First-principles data

Al2O3/largely disordered PtZr interface by r²SCAN (remark: a learned potential made the glass) => work function of the separated electrode 3.424 eV, unrelaxed work of adhesion 3.594 J/m^2
HfO2/crystalline Ti3NbN4 interface by r²SCAN (remark: a learned potential made the glass) => work function of the separated electrode 2.749 eV, unrelaxed work of adhesion 1.830 J/m^2
Nb3Sc on amorphous Al2O3 by r²SCAN (remark: a learned potential made the glass) => work function of the separated electrode 3.18 eV, unrelaxed work of adhesion 3.71 J/m^2
Al2O3/largely disordered LuW interface, interfacial oxygen 7 nm⁻² by r²SCAN (remark: a learned potential made the glass) => work function of the separated electrode 3.385 eV
HfO2/largely disordered CdNb interface, interfacial oxygen 7 nm⁻² by r²SCAN (remark: a learned potential made the glass) => work function of the separated electrode 4.545 eV
Al2O3/largely disordered PtY interface, interfacial oxygen 2 nm⁻² by r²SCAN (remark: a learned potential made the glass) => work function of the separated electrode 3.310 eV, unrelaxed work of adhesion 3.752 J/m^2
HfO2/BiSr interface by r²SCAN (remark: a learned potential made the glass) => work function of the separated electrode 2.64 eV, unrelaxed work of adhesion 1.74 J/m^2